CoNi3Si8 (C2/m)
functional: DFT-PBEsol
unit cell volume (24 atoms): 307.0 Å³

VCu3 (Pm-3m)
functional: hybrid DFT (HSE06)
unit cell volume (Z = 1): 53.16 Å³

W2MoSi6 (I4/mmm)
functional: PET-OMat-S (machine-learned potential)
unit cell volume (Z = 2): 245.5 Å³
volume per atom: 13.64 Å³

tetragonal zircon bismuth vanadium tetraoxide
functional: hybrid DFT (HSE06)
unit cell volume (Z = 4): 342.5 Å³
volume per atom: 14.27 Å³

CdZn2S3 (I-4m2)
functional: DFT (LDA)
unit cell volume: 246.8 Å³
number of formula units Z: 2

Au3InSn2 (I4/mmm)
functional: DFT (r2SCAN)
unit cell volume: 276.2 Å³
number of formula units Z: 2

barium metatitanate (Cmc21)
functional: DFT (r2SCAN)
unit cell volume: 799.2 Å³
number of formula units Z: 12
volume per atom: 13.32 Å³

Hg2SnGeSb4 (I-4)
functional: DFT-PBEsol
unit cell volume: 522.3 Å³
number of formula units Z: 2
volume per atom: 32.64 Å³

Al4Ge3 (C2221)
functional: DFT (r2SCAN)
unit cell volume (28 atoms): 605.1 Å³

Ti2MoNi (Fm-3m)
functional: PET-OMat-S (machine-learned potential)
unit cell volume: 232.7 Å³
number of formula units Z: 4

K3Sr2PaO6 (C2/m)
functional: DFT (r2SCAN)
unit cell volume (24 atoms): 427.7 Å³

KNaCu2Te2 (P-3m1)
functional: DFT-PBEsol
unit cell volume: 153.4 Å³
number of formula units Z: 1

BaAlBO3F2 (P-62c)
functional: DFT-PBEsol
unit cell volume (Z = 2): 190.8 Å³

Hf2GaN (R-3m)
functional: PET-MAD-S 1.6 (machine-learned potential)
unit cell volume (hexagonal axes): 185.6 Å³
number of atoms in the cell: 12

NiAs-type PtSn (P63/mmc)
functional: SevenNet-0 (machine-learned potential)
unit cell volume (4 atoms): 83.71 Å³

GaAl3Sb2As2 (Amm2)
functional: DFT-PBEsol
unit cell volume: 414.4 Å³
number of atoms in the cell: 16

KCuTe (P63/mmc)
functional: r2SCAN+rVV10
unit cell volume: 167.6 Å³
number of formula units Z: 2

Mn3Pt (Pm-3m)
functional: HISS
remark: doubtful
unit cell volume: 65.96 Å³
number of atoms in the cell: 4

Mg3Zn2S4Te (P1)
functional: DFT (LDA)
unit cell volume: 225.1 Å³
number of formula units Z: 1

Ce6Ga2ON (Fm-3m)
functional: DFT (r2SCAN)
remark: doubtful
unit cell volume: 935.5 Å³
number of atoms in the cell: 40

Fe3Ni3Al2 (Pmmm)
functional: DFT (r2SCAN)
unit cell volume (Z = 1): 93.60 Å³

W2MoN5 (Cmcm)
functional: DFT (r2SCAN)
unit cell volume: 383.7 Å³
number of formula units Z: 4

Hf3ZrS8 (C2/m)
functional: PBE+D3(BJ)
unit cell volume: 519.7 Å³
number of formula units Z: 2
volume per atom: 21.66 Å³

ZnTiWO6 (Cm)
functional: MACE-MPA-0 (machine-learned potential)
unit cell volume (Z = 2): 221.8 Å³
volume per atom: 12.32 Å³

TiSn3O8 (C222)
functional: rigid-ion Morse (force field)
unit cell volume: 306.3 Å³
number of formula units Z: 2

CrIrPd6 (P4/mmm)
functional: PET-OMat-S (machine-learned potential)
unit cell volume (8 atoms): 118.7 Å³

NaAgH2 (C2/c)
functional: DFT (r2SCAN)
unit cell volume (Z = 4): 251.7 Å³

monoclinic wolframite-type cupric tungstate
functional: hybrid DFT (HSE06)
remark: not the ground state
unit cell volume (12 atoms): 131.8 Å³

Hf2Ag2Au (Cmcm)
functional: DFT (r2SCAN)
unit cell volume: 374.2 Å³
number of formula units Z: 4

NdZr15O32 (P1)
functional: DFT-PBEsol
unit cell volume (Z = 1): 570.2 Å³

BaMnAs2O8 (C2/m)
functional: hybrid DFT (HSE06)
unit cell volume: 339.3 Å³
number of atoms in the cell: 24
volume per atom: 14.14 Å³

SrTiO3 (R-3c)
functional: DFT (r2SCAN)
unit cell volume (hexagonal axes): 357.6 Å³
number of formula units Z: 6
volume per atom: 11.92 Å³